According to hybrid DFT (HSE06), monoclinic MnS4V in C2/m has a calculated energy gap for one spin direction of 1.24 eV.
At the DFT (r2SCAN) level, orthorhombic AgCrHfSe4 in Imma shows an electron DOS effective mass of 0.83 m_0, a Nc at room temperature of 1.9e+19 cm^-3, an energy of the next same-spin conduction band above the lowest conduction band of 0.01 eV, a hole effective mass mp* of 0.62 m_0, a valence band DOS mass of 1.1 m_0 and an effective density of states in the valence band at room temperature of 2.8e+19 cm^-3.
At the DFT (r2SCAN) level, Hf2Cu2Ga in P4/mbm shows a ΔHf of -0.31 eV/atom.
According to r2SCAN+D4, a neutral N-on-Ag antisite in AgCN4H4 in P-1 (40-atom cell) (remark: doubtful: differences from other cells or methods may come from unequal k-meshes, smearings or other settings) has a maximum atom-resolved spin moment of 0.812 μB.
According to DFT (LDA), monoclinic C2O2Rb in C2/m has a calculated lowest direct bandgap of 2.700 eV.
According to DFT (r2SCAN), tetragonal GaPd2SbZr2 in I-42d (T/K = 600) has a lattice thermal conductivity κL in the a direction of 5.8 W/m·K, a lattice contribution to the b-axis thermal conductivity of 5.8 W/m·K and a κ_lat (c axis) of 5.5 W/m·K.
At the DFT (r2SCAN) level, Hf2TiNbN in P4/mmm shows a Hf 5d partial density of states at the Fermi level per eV per Hf atom of 0.48, a Ti 3d partial density of states at the Fermi level per eV per Ti atom of 0.60, a Nb 4d partial density of states at the Fermi level per eV per Nb atom of 0.82 and a N 2p partial density of states at the Fermi level per eV per N atom of 0.022.
At the r2SCAN+rVV10 level, orthorhombic BrSeTb in Pmmn shows a b-axis hole effective mass of 0.39 m_0 and a hole effective mass along the a axis of 0.62 m_0.
According to DFT (r2SCAN), orthorhombic FeMnZn2 in Cmmm has an interband contribution to ε2 at 0.5 eV of 45, an interband contribution to ε2 at 0.75 eV of 31, an interband contribution to ε2 at 1 eV of 24, an interband contribution to ε2 at 1.25 eV of 21, an interband contribution to ε2 at 1.5 eV of 17 and an interband contribution to ε2 at 2 eV of 14.
At the r2SCAN+SOC level, Ba2GaAlTe5 in Cmc21 shows a spin-orbit-induced spin splitting in the valence band of 0.00 meV, a conduction-electron spin splitting of 18 meV and a conduction-band spin-splitting coefficient α of 0.67 eV Å.
At the DFT (r2SCAN) level, monoclinic AuNpO8Sc2 in C2/m shows an electron DOS effective mass of 31 m_0, a Nc at room temperature of 4.4e+21 cm^-3, a splitting between the lowest and second-lowest conduction bands of 0.38 eV, a hole effective mass mp* of 2.3 m_0, a valence band DOS mass of 2.6 m_0 and an effective density of states in the valence band at room temperature of 1e+20 cm^-3.
At the r2SCAN+SOC level, monoclinic Br2Cl2InOTa in C2 shows a spin-orbit-induced spin splitting in the valence band of 0.00 meV and a conduction-electron spin splitting of 1 meV.
At the r2SCAN+rVV10 level, monoclinic Ba2Mg2Sb3 in C2/m shows a modulus of rigidity of 24.6 GPa, a Young's modulus of 60.8 GPa, a Poisson's ratio σ of 0.23, a volumetric mass density of 4.80 g/cc, a bulk modulus B of 37.8 GPa and an A^U of 0.24.
According to rev-vdW-DF2, cubic InSiZr6 in Pm-3 has a ΔHf of -0.29 eV/atom.
According to PET-OMat-S (machine-learned potential), tungsten incorporated on the titanium sublattice (WTi) (site 1 of 3) in trigonal As2C2HfTi3 in P3m1 (1/12 substitution) has a ΔE_sub of 1.33 eV.
At the DFT (PBEsol) level, the (013) orthorhombic CMoN2Nb2 surface in Amm2 shows a surface formation energy of 3.15 J/m2.
According to r2SCAN with HSE06 band edges, nickel incorporated on the zinc sublattice (NiZn) in rhombohedral Al10O16Zn in R3m (remark: further charges may be stable) has a charge-state transition level (+1/0) referenced to the VBM of 1.86 eV, a charge-state transition level (+1/0) under the CBM of 4.55 eV, a charge-state transition level (0/-1) referenced to the VBM of 5.16 eV and a charge-state transition level (0/-1) under the CBM of 1.25 eV.
At the r2SCAN shifted to the HSE06 gap level, monoclinic LiO6OsYb2 in P2_1/c shows a n∞ of 2.50, an electronic dielectric constant of 6.26, a 589 nm refractive index of 2.93, a static electronic birefringence of 0.569, a birefringence Δn at 589 nm of 1.124 and an energy at which direct absorption first reaches 1 per micrometre of 2.61 eV.
According to r2SCAN+rVV10, monoclinic Cl4CsCuTl in P2_1/m has an electron effective mass at 4° from c* of 47 m_0.
At the SevenNet-l3i5 (machine-learned potential) level, 2H beta-CCuNS ([0001]–[11-20] shear strain: +2.25%) shows a strain energy of 0.191 meV atom⁻¹ and a shearing stress (τ) of 0.157 GPa.
At the vdW-DF3-opt1 level, L12 ZrAl3 in Pm-3m shows a minimum optical phonon frequency ω_min at the Γ point (imaginary modes negative) of 206.8 cm⁻¹.
At the DFT (r2SCAN) level, monoclinic CaF6K2Sr in P2_1/c shows a Sr NQCC (absolute value) of 13.3 MHz, a highest Sr NQR frequency of 2.18 MHz, an EFG Vzz (Ca) of 0.64 ×10²¹ V/m², a ηQ(Ca) of 0.39, a Ca NQCC (absolute value) of 0.634 MHz and a highest Ca NQR frequency of 0.134 MHz.
According to r2SCAN+rVV10, Sr3Cd2Sb2F4 in I4/mmm has a modulus of rigidity of 30 GPa and a Young's modulus of 75 GPa.
At the PET-OMat-S (machine-learned potential) level, monoclinic BaI4Li2 in C2/m shows an incompressibility of 7 GPa.